First-principles data

At the rev-vdW-DF2 level, seleninyl fluoride (P2₁/m, #11) (remark: doubtful: two programs disagree under rev-vdW-DF2) shows a unit-cell volume of 126.5 Å³ and a number of formula units Z of 2.
According to r²SCAN+rVV10, PdTaF₆ (C2/m, #12) has a unit-cell volume of 232.3 Å³ and a number of formula units Z of 2.
According to r2SCAN, Be₃PbS₄ (P4̄3m, #215) has a unit-cell volume (8 atoms) of 152.1 Å³ and a volume per atom of 19.01 Å³.
According to PBEsol, CdAl4Sb3AsSe (Pm) has a unit-cell volume (Z = 2) of 553.8 Å³.
According to EAM (force field), Ti₂TaAl₃ (Pmmm, #47) (remark: doubtful: it relaxed to a cell whose proportions differ from the given one's by over 8%) has a unit-cell volume (6 atoms) of 105.8 Å³.
At the r²SCAN+U level, BaPr₂NiO₅ (Immm, #71) shows a unit-cell volume of 272.9 Å³ and a number of atoms in the cell of 18.
According to PBEsol, HgCd₂ZnO₄ (P3m1, #156) has a unit-cell volume of 121.8 Å³ and a number of formula units Z of 1.
At the r2SCAN level, Rh₄Pd₂Be₅ (I4/mmm, #139) shows a unit-cell volume of 243.3 Å³ and a number of atoms in the cell of 22.
At the PET-MAD-S 1.6 (machine-learned potential) level, CsBa (C2/m, #12) shows a unit-cell volume of 1369 Å³, a number of formula units Z of 8 and a volume per atom of 85.57 Å³.
According to PBEsol, La2FeIr4Ga3 (P-4m2) (remark: not the ground state) has a unit-cell volume (10 atoms) of 182.4 Å³.
At the MACE-MPA-0 (machine-learned potential) level, Ta6AlSiC4 (P-6m2) shows a unit-cell volume of 155.2 Å³ and a number of atoms in the cell of 12.
At the MACE-MPA-0 (machine-learned potential) level, TaAu₅ (Cmmm, #65) (remark: doubtful: it relaxed to a cell whose proportions differ from the given one's by over 8%) shows a unit-cell volume of 215.5 Å³ and a number of formula units Z of 2.
According to HSE06, In₃Ga₂Bi₅ (R3m, #160) has a unit-cell volume (hexagonal axes) of 1076 Å³, a number of atoms in the cell of 30 and a volume per atom of 35.87 Å³.
According to PBE, V (Im-3m) has a unit-cell volume (2 atoms) of 27.11 Å³.
At the r2SCAN level, Ca₃CTe (P4/mbm, #127) shows a unit-cell volume (10 atoms) of 251.6 Å³.
At the r2SCAN level, YBe₂F₇ (C2/m, #12) shows a unit-cell volume of 804.0 Å³ and a number of atoms in the cell of 40.